Computed values

SrMg2Sn4 (C2/c); DFT (r2SCAN); occupation n_5s per Sn atom: 1.6; normalized first moment of the occupied Sn 5s projected density of states about E_F: -7.36 eV; occupation n_5p per Sn atom: 3.2; normalized first moment of the occupied Sn 5p projected density of states about E_F: -2.80 eV
TaSi2P4 (P-3m1), (0001) surface; r²SCAN+D4; work function: 4.98 eV
ullmannite-type IrSbSe (P213), absolute temperature 300 K; DFT (r2SCAN); 50% thermal conductivity accumulation frequency: 58 cm-1; 90% thermal conductivity accumulation frequency: 114 cm-1
Cu2CoSiS4 (I-42m), absolute temperature 600 K; DFT (r2SCAN); 50% thermal conductivity accumulation frequency: 44 cm-1; 90% thermal conductivity accumulation frequency: 81 cm-1
Mg4Ag2Au3 (C2/m); DFT (r2SCAN); occupation n_4d per Ag atom: 9.9; normalized first moment of the occupied Ag 4d projected density of states about E_F: -5.34 eV; occupation n_5d per Au atom: 9.8; normalized first moment of the occupied Au 5d projected density of states about E_F: -4.91 eV
CaSeO4 (Cmce); DFT (r2SCAN); pressure derivative of the band gap: 36.4 meV/GPa; calculated band gap volume deformation potential: -2.47 eV; calculated rate of change of the minimum vertical gap with the natural logarithm of volume: -3.03 eV; bulk modulus under hydrostatic loading: 67.7 GPa
Ta2N (P-31m), dilute Y_Ta; DFT (r2SCAN) (remark: with a chemical potential of -0.39 eV for the replaced atom); heat of solution ΔH_sol from the pure element: 0.17 eV
K4Ge(P2S6)2 (C2/c); DFT (r2SCAN); E_f: -0.79 eV atom⁻¹
Ag2ZnF5 (Cmcm), (001) face, 10.6 Å thick film; HISS; work function: 7.88 eV
Y5Se6 (C2/m); r²SCAN+rVV10; elastic stiffness constant C46: 21.9 GPa
Ga5Al2As4P3 (R3m); DFT (PBEsol); directional harmonic mean hole mass ⟨1/m_h*⟩⁻¹: 0.173 m_e
Mg3Ga2S6 (R3), (10-10) face; r²SCAN+rVV10; surface energy: 0.66 J/m²